Computed values

NbPd6Al [P4/mmm] by DFT (r2SCAN) => Nb 4d orbital occupancy per atom 3.9, barycentre of the filled part of the Nb 4d band referenced to the Fermi energy -3.61 eV, Pd 4d orbital occupancy per atom 9.3, barycentre of the filled part of the Pd 4d band referenced to the Fermi energy -3.54 eV, Al 3p orbital occupancy per atom 2.0, barycentre of the filled part of the Al 3p band referenced to the Fermi energy -4.26 eV
CaCeCu2Ge2 [P-3m1] by DFT (r2SCAN) => Ce 5d orbital occupancy per atom 2.4, barycentre of the filled part of the Ce 5d band referenced to the Fermi energy -2.64 eV, Ce 4f orbital occupancy per atom 1.1, barycentre of the filled part of the Ce 4f band referenced to the Fermi energy -0.66 eV, Cu 3d orbital occupancy per atom 9.7, barycentre of the filled part of the Cu 3d band referenced to the Fermi energy -3.16 eV
MgTi5N6 [C2/m, monoclinic] by DFT (r2SCAN) => Ti 3d orbital occupancy per atom 2.4, barycentre of the filled part of the Ti 3d band referenced to the Fermi energy -4.08 eV, N 2p orbital occupancy per atom 4.3, barycentre of the filled part of the N 2p band referenced to the Fermi energy -5.06 eV
Ni15Ge4Si [P4/mmm, tetragonal] by DFT (r2SCAN) => Ni 3d orbital occupancy per atom 8.9, barycentre of the filled part of the Ni 3d band referenced to the Fermi energy -2.04 eV, Ge 4s orbital occupancy per atom 1.5, barycentre of the filled part of the Ge 4s band referenced to the Fermi energy -9.83 eV, Ge 4p orbital occupancy per atom 3.0, barycentre of the filled part of the Ge 4p band referenced to the Fermi energy -5.00 eV
C10H6Cl4O2P2 [P21, monoclinic] by r²SCAN+rVV10 => O 2p orbital occupancy per atom 4.9, oxygen 2p band centre (filled states only, valence band top at zero) -2.86 eV, Cl 3p orbital occupancy per atom 5.2, chlorine 3p band centre (filled states only, valence band top at zero) -3.09 eV
La3Cu2Ag4 [C2/m, monoclinic] by DFT (r2SCAN) => Ag 4d orbital occupancy per atom 9.8, barycentre of the filled part of the Ag 4d band referenced to the Fermi energy -5.26 eV
Na5H29I2O24 [P-1] by r²SCAN+rVV10 => H 1s orbital occupancy per atom 0.4, hydrogen 1s band centre (filled states only, valence band top at zero) -6.49 eV, I 5p orbital occupancy per atom 1.5, iodine 5p band centre (filled states only, valence band top at zero) -6.25 eV, O 2p orbital occupancy per atom 5.0, oxygen 2p band centre (filled states only, valence band top at zero) -2.95 eV
C5H7N5O2S [P21/c, monoclinic] by r²SCAN+rVV10 => N 2p orbital occupancy per atom 3.2, nitrogen 2p band centre (filled states only, valence band top at zero) -5.16 eV, S 3p orbital occupancy per atom 1.4, sulfur 3p band centre (filled states only, valence band top at zero) -8.33 eV
CaAgGa2Al [I-4m2, tetragonal] by DFT (r2SCAN) => Al 3p orbital occupancy per atom 2.3, barycentre of the filled part of the Al 3p band referenced to the Fermi energy -3.39 eV
GaTi3VSe8 [R3m, rhombohedral] by DFT (r2SCAN) => Ga 4s orbital occupancy per atom 1.1, barycentre of the filled part of the Ga 4s band referenced to the Fermi energy -7.98 eV, Ga 4p orbital occupancy per atom 1.7, Ti 3d orbital occupancy per atom 2.7, barycentre of the filled part of the Ti 3d band referenced to the Fermi energy -2.81 eV, V 3d orbital occupancy per atom 3.8
BiZr4Te3 [Pmmn, orthorhombic] by r²SCAN+rVV10 => Te 5s orbital occupancy per atom 1.7, barycentre of the filled part of the Te 5s band referenced to the Fermi energy -12.33 eV, Te 5p orbital occupancy per atom 4.3, barycentre of the filled part of the Te 5p band referenced to the Fermi energy -4.06 eV
Sc(ClO4)2(OH)·H2O [P21/c] by r²SCAN+rVV10 => Sc 3d orbital occupancy per atom 1.1, scandium 3d band centre (filled states only, valence band top at zero) -3.33 eV, H 1s orbital occupancy per atom 0.3, hydrogen 1s band centre (filled states only, valence band top at zero) -6.52 eV, Cl 3p orbital occupancy per atom 1.4, chlorine 3p band centre (filled states only, valence band top at zero) -7.36 eV
C12H28Cd3N30O2 [C2] by r²SCAN+rVV10 => Cd 4d orbital occupancy per atom 10, cadmium 4d band centre (filled states only, valence band top at zero) -7.34 eV, C 2p orbital occupancy per atom 2.0, carbon 2p band centre (filled states only, valence band top at zero) -6.51 eV, O 2p orbital occupancy per atom 5.1, oxygen 2p band centre (filled states only, valence band top at zero) -5.78 eV
BYF [I-42m, tetragonal] by DFT (r2SCAN) => Ba 5p orbital occupancy per atom 5.9, barium 5p band centre (filled states only, valence band top at zero) -7.85 eV, Y 4d orbital occupancy per atom 1.0, yttrium 4d band centre (filled states only, valence band top at zero) -1.64 eV, F 2p orbital occupancy per atom 5.6, fluorine 2p band centre (filled states only, valence band top at zero) -0.95 eV
Ac2SnI2 [R-3m] by r²SCAN+rVV10 => Ac 6d orbital occupancy per atom 1.9, Ac 5f orbital occupancy per atom 0.3, actinium 5f band centre (filled states only, valence band top at zero) -2.09 eV, Sn 5s orbital occupancy per atom 1.3, tin 5s band centre (filled states only, valence band top at zero) -6.18 eV, Sn 5p orbital occupancy per atom 3.2
palladium thiophosphate [P-3m1, trigonal] by r²SCAN+rVV10 => Pd 4d orbital occupancy per atom 8.9, palladium 4d band centre (filled states only, valence band top at zero) -2.25 eV, P 3p orbital occupancy per atom 2.8, S 3p orbital occupancy per atom 4.4, sulfur 3p band centre (filled states only, valence band top at zero) -3.05 eV
La3YTe6 [Pnnm, orthorhombic] by r²SCAN+rVV10 => La 5d orbital occupancy per atom 1.9, La 4f orbital occupancy per atom 0.2, lanthanum 4f band centre (filled states only, valence band top at zero) -1.61 eV, Y 4d orbital occupancy per atom 1.9, Te 5s orbital occupancy per atom 1.7, tellurium 5s band centre (filled states only, valence band top at zero) -10.68 eV
Co2Rh4GaAl [P4/mmm] by DFT (r2SCAN) => Ga 4p orbital occupancy per atom 2.3, barycentre of the filled part of the Ga 4p band referenced to the Fermi energy -3.94 eV, Al 3p orbital occupancy per atom 2.2, barycentre of the filled part of the Al 3p band referenced to the Fermi energy -3.99 eV
La5Ru2Pt2 [Cmce, orthorhombic] by DFT (r2SCAN) => Pt 5d orbital occupancy per atom 9.0, barycentre of the filled part of the Pt 5d band referenced to the Fermi energy -3.24 eV
CdNiPuO6 [C2/c, monoclinic] by r²SCAN+U => Cd 4d orbital occupancy per atom 9.9, cadmium 4d band centre (filled states only, valence band top at zero) -6.44 eV, Ni 3d orbital occupancy per atom 8.0, nickel 3d band centre (filled states only, valence band top at zero) -3.42 eV, Pu 6d orbital occupancy per atom 1.6, plutonium 6d band centre (filled states only, valence band top at zero) -3.96 eV
Mg2Ga13 [R-3m, rhombohedral] by DFT (r2SCAN) => Ga 4s orbital occupancy per atom 1.1, barycentre of the filled part of the Ga 4s band referenced to the Fermi energy -6.09 eV, Ga 4p orbital occupancy per atom 2.1, barycentre of the filled part of the Ga 4p band referenced to the Fermi energy -3.83 eV
La4AuGeN [Cmcm, orthorhombic] by DFT (r2SCAN) => La 5d orbital occupancy per atom 1.9, barycentre of the filled part of the La 5d band referenced to the Fermi energy -1.96 eV, La 4f orbital occupancy per atom 0.2, barycentre of the filled part of the La 4f band referenced to the Fermi energy -1.99 eV, Au 5d orbital occupancy per atom 9.5, barycentre of the filled part of the Au 5d band referenced to the Fermi energy -4.81 eV
Sr2ZnTeO6 [C2/m, monoclinic] by DFT (r2SCAN) => O 2p orbital occupancy per atom 5.2, oxygen 2p band centre (filled states only, valence band top at zero) -2.01 eV
CrUMoO6 [P-31c, trigonal] by r²SCAN+U => Cr 3d orbital occupancy per atom 4.1, chromium 3d band centre (filled states only, valence band top at zero) -2.82 eV, U 6d orbital occupancy per atom 1.6, uranium 6d band centre (filled states only, valence band top at zero) -4.97 eV, U 5f orbital occupancy per atom 2.4, uranium 5f band centre (filled states only, valence band top at zero) -2.98 eV
BaPdGa4 [Pmma, orthorhombic] by DFT (r2SCAN) => Ga 4p orbital occupancy per atom 2.1, barycentre of the filled part of the Ga 4p band referenced to the Fermi energy -3.32 eV
Sr3Sn2O7 [Cmcm] by DFT (r2SCAN) => Sn 5s orbital occupancy per atom 0.6, tin 5s band centre (filled states only, valence band top at zero) -6.32 eV, Sn 5p orbital occupancy per atom 0.9, tin 5p band centre (filled states only, valence band top at zero) -3.49 eV, O 2p orbital occupancy per atom 5.2, oxygen 2p band centre (filled states only, valence band top at zero) -1.49 eV
NbAuIn2 [P4/mmm, tetragonal] by DFT (r2SCAN) => Nb 4d orbital occupancy per atom 4.6, barycentre of the filled part of the Nb 4d band referenced to the Fermi energy -2.11 eV, Au 5d orbital occupancy per atom 9.6, barycentre of the filled part of the Au 5d band referenced to the Fermi energy -5.22 eV, In 5s orbital occupancy per atom 1.0, barycentre of the filled part of the In 5s band referenced to the Fermi energy -6.62 eV
KBiBeF6 [P21/m, monoclinic] by DFT (r2SCAN) => K 3p orbital occupancy per atom 6.0, potassium 3p band centre (filled states only, valence band top at zero) -10.35 eV, Bi 6s orbital occupancy per atom 1.9, bismuth 6s band centre (filled states only, valence band top at zero) -6.75 eV, Bi 6p orbital occupancy per atom 0.9, bismuth 6p band centre (filled states only, valence band top at zero) -4.03 eV
C26H22N6 [P-1, triclinic] by r²SCAN+rVV10 => C 2p orbital occupancy per atom 2.8, carbon 2p band centre (filled states only, valence band top at zero) -5.01 eV, H 1s orbital occupancy per atom 0.7, hydrogen 1s band centre (filled states only, valence band top at zero) -5.59 eV, N 2p orbital occupancy per atom 3.3, nitrogen 2p band centre (filled states only, valence band top at zero) -4.39 eV
GdYb(PO4)2 [I-4m2, tetragonal] by DFT (r2SCAN) => Gd 5d orbital occupancy per atom 1.2, gadolinium 5d band centre (filled states only, valence band top at zero) -3.36 eV, Gd 4f orbital occupancy per atom 7.1, gadolinium 4f band centre (filled states only, valence band top at zero) -1.84 eV, Yb 5d orbital occupancy per atom 1.1, ytterbium 5d band centre (filled states only, valence band top at zero) -3.44 eV
Li2MnGeCl6 [R3, rhombohedral] by r²SCAN+U => Mn 3d orbital occupancy per atom 5.2, manganese 3d band centre (filled states only, valence band top at zero) -3.16 eV, Ge 4s orbital occupancy per atom 2.0, germanium 4s band centre (filled states only, valence band top at zero) -5.73 eV, Ge 4p orbital occupancy per atom 1.5, Cl 3p orbital occupancy per atom 5.6
FeAl3 [Cmcm] by DFT (r2SCAN) => Fe 3d orbital occupancy per atom 7.2, barycentre of the filled part of the Fe 3d band referenced to the Fermi energy -1.54 eV, Al 3p orbital occupancy per atom 2.2, barycentre of the filled part of the Al 3p band referenced to the Fermi energy -3.93 eV